DFT results

Calculations on a tellurium-on-mercury antisite (TeHg) in CdHgTe₂ (#156) (in the growth environment that most promotes this defect) with r2SCAN+rVV10 with HSE06 band edges (remark: further charges may be stable) yield an E_form (E_F at midgap) of 1.32 eV.